Calculated properties

GeGaBiSe (P3m1) by r2SCAN+D3(BJ) (remark: doubtful) -> hole mass (harmonic mean over directions) 0.355 m_e
magnesium germanium nitride (I-42d), hydrogen in an interstitial position, in the growth that favours it most by r2SCAN with HSE06 band edges -> formation energy with Fermi level at valence band top (charge +1) -0.67 eV, formation energy with Fermi level at valence band top (charge -1) 5.55 eV